r²SCAN gives monoclinic NiPdGe₂ (space group No. 11) a r2SCAN λ⟨ω²⟩ with spin-orbit correction where applied of 113 meV² and an α²F-weighted log-average phonon energy from r2SCAN, including any correction for SOC of 15.0 meV.
Eliashberg theory (on r²SCAN's linear response, with PBEsol's spin-orbit correction) predicts that Ta4SiC2 (space group Cmcm) has a r2SCAN λ⟨ω²⟩ with spin-orbit correction where applied of 460 meV² and an α²F-weighted log-average phonon energy from r2SCAN, including any correction for SOC of 18.0 meV.
r²SCAN gives Na2Mg5In3 (space group I4/mmm) a r2SCAN λ⟨ω²⟩ with spin-orbit correction where applied of 67 meV² and an α²F-weighted log-average phonon energy from r2SCAN, including any correction for SOC of 9.9 meV.
Eliashberg theory (on r²SCAN's linear response, with PBEsol's spin-orbit correction) gives tetragonal HfNi₄P₂ (space group No. 136) a r2SCAN λ⟨ω²⟩ with spin-orbit correction where applied of 248 meV² and an α²F-weighted log-average phonon energy from r2SCAN, including any correction for SOC of 20.0 meV.